## Al$_{0.0625}$Ga$_{0.9375}$P$_{0.875}$Sb$_{0.125}$/gallium arsenide (substrate: GaAs(110))
HSE06 + SOC results
conduction band offset E$_{c}$(second layer) − E$_{c}$(first layer): -0.199 eV
valence band offset E$_{v}$(first layer) − E$_{v}$(second layer): -0.121 eV
theoretical E$_{g}$(first layer): 1.624 eV
theoretical E$_{g}$(second layer): 1.304 eV